Simulation summary

Task: estimate the r²SCAN+rVV10 result for CsAg$_2$PS$_4$ (space group #121).
Answer: cell volume per atom 23.9 Å³/atom

Q: What does DFT-PBEsol give for RuIrAgMo intermetallic (space group #156) (at the lattice parameters of RuIrAgCu)?
A: The mean NN distance is 2.628 Å and the mean Mo-site bond distance (CN = 12) is 2.704 Å.